Computed values

| crystal | space group | method | electronic heat capacity coefficient γ [mJ/(mol K²)] |
|---|---|---|---|
| W-Ir-Co compound WIr₂Co | Ama2 | PBEsol+DMFT | 10.144 |